Calculated properties

Li3GaSiO5 in Pna2_1 by r2SCAN meta-GGA → frequency of the most intense IR-active phonon 805 cm-1, IIR of the strongest band 579 km/mol, total infrared intensity 5489 km/mol, highest polar longitudinal optical phonon frequency 1080 cm-1
ScSe2S in Cmcm by r2SCAN+rVV10 → incompressibility 62 GPa
rhombohedral LaCuO3 by r2SCAN meta-GGA → magnetization M 0.00 μB/atom
CaAu4Si (calcium gold silicide) in Cmcm by r2SCAN meta-GGA → ε1 at 633 nm -12, absorptive part ε2 of the complex permittivity for 633 nm light 15
cubic silver (111)/triclinic magnesium pyrovanadate (010) stack by r2SCAN+rVV10 → closest atomic contact across the interface 2.32 Å, interface dipole potential -0.487 eV
intermetallic Fe7Co2Al3 in C2/m by DFT (PBEsol) → crystallographic density Dx 7.270 g/cc, mean NN distance 2.422 Å, cell length a 13.22 Å, unit-cell edge length b 3.983 Å, lattice parameter c 5.656 Å, lattice angle β of the conventional cell 115.2 °
chalcostibite CuSbS2 in Pnma by DFT (PBEsol) → calculated band gap Eg 0.63 eV; vs experiment: optical gap = 1.5 eV (surface oxidised to antimony oxide, optical measurements)
Ba3Ti2O7 in Fmm2, (010) surface by r2SCAN meta-GGA → E_surf 0.42 J/m2